Computed values

When Ti2TaO3 (P-62m, hexagonal) is calculated with DFT (r2SCAN) (remark: the magnetic order is undecided), the net moment is 0.00 μB/formula unit.